InBiO4 (space group Cmcm); r2SCAN; unit cell volume (24 atoms): 365.8 Å³